First-principles data

| Formula | Symmetry | Method | Result |
|---|---|---|---|
| Cr3Te5 | No. 221 | SCAN | unit cell volume 205.0 Å³; number of formula units Z 1 |
| NbIr6Al5 | No. 71 | r2SCAN | cell volume 337.7 Å³; number of atoms in the cell 24 |